First-principles data

NiSi2 [Fm-3m] was studied in PBE, where its cell volume V equals 162.7 Å³ and its number of formula units Z equals 4.

BaSr2MgSi2O8 [P-3m1] was studied in HSE06, where its volume of the unit cell (Z = 1) equals 183.7 Å³.

hexagonal GST was studied in BEEF-vdW, where its unit cell volume equals 296.6 Å³ and its number of formula units Z equals 1.

Within MACE-MPA-0+D3(BJ) (machine-learned potential), CdHg2Se3 [P3m1] is found to have a unit cell volume (6 atoms) of 176.8 Å³.

Zn3ZrS5 [P31m] was studied in r²SCAN+rVV10, where its unit-cell volume (Z = 3) equals 554.3 Å³.

Within MACE-MPA-0+D3(BJ) (machine-learned potential), TiRuAl2 [F-43m] is found to have a unit cell volume of 228.3 Å³ and a number of formula units Z of 4.

LaScSi2O7 [C2] was studied in MACE-MPA-0+D3(BJ) (machine-learned potential), where its unit cell volume equals 281.8 Å³ and its number of formula units Z equals 2.

C9H14Cl6N2O4 [P2_1] was studied in SevenNet-0+D3(BJ) (machine-learned potential), where its cell volume V equals 824.1 Å³ and its number of formula units Z equals 2.